Calculated properties

compound; symmetry; case; theory; remark; result
Ba2HfF8; Pnma; -; r2SCAN meta-GGA; -; "shear modulus G 28.1 GPa; tensile modulus 72.3 GPa; Poisson's ratio 0.29; calculated density 6.23 g cm⁻³; bulk modulus −V(∂P/∂V) 52.9 GPa; universal anisotropy index A^U 0.35"
Ag2GeTe3; Cmc21; temp. 300 K; r2SCAN+rVV10; -; "median mean free path Λ of thermal energy carriers 10 nm; thermal-conductivity-weighted median phonon group velocity 1.3 km s⁻¹; median relaxation time τ of the heat carriers 6.6 ps"
wurtzite-stannite Cu2ZnGeS4; Pmn21; -; r2SCAN+rVV10 with independent particles and HSE06's gap, where absorption reaches 1 per μm; -; photon energy at which the absorption coefficient reaches 1 μm⁻¹ 1.99 eV
SrSi2B2O8; P-1; (101) surface plane; r2SCAN+rVV10; -; E_surf 0.88 J/m^2
Al5P3Se3; Pmm2; -; r2SCAN meta-GGA; -; "refractive index for light polarized along the a axis 2.526; n (E ∥ b) 2.526; refractive index for light polarized along the c axis 2.523"
Ho2O2(SO4); C2/c; -; r2SCAN meta-GGA; 4f levels left out; calculated bandgap energy 6.09 eV
Hg2P2Se6; C2/c; -; r2SCAN+rVV10 shifted to the HSE06 gap; -; "n∞ 2.91; high-frequency dielectric constant ε∞ 8.44; real refractive index (589 nm) 3.39; long-wavelength birefringence 0.456; 589 nm birefringence 0.673; photon energy hν at the 1 per micron onset of direct absorption 2.05 eV"
PdAu2O4; P4/ncc; at 600 K; r2SCAN meta-GGA; "metallic, and in good metals electrons carry most of the heat; the lattice part leaves out scattering by electrons, so may be too high"; "single-grain lattice thermal conductivity κl (a axis, 100 nm grain) 4.1 W/mK; intragrain lattice thermal conductivity along b for a grain size of 100 nm 4.1 W/mK; intragranular κ_lat along the c axis (grain size 100 nm) 8.5 W/mK"